Calculated properties

At the r2SCAN meta-GGA level, ScInTeSe in R3m shows a unit cell volume (hexagonal axes) of 338.5 Å³, a number of formula units Z of 3 and a volume per atom of 28.21 Å³. According to PET-OMat-S (machine-learned potential), Nb₄V₄Ru₄Al₃Ga in P4̄3m has a unit cell volume of 244.7 Å³ and a number of formula units Z of 1.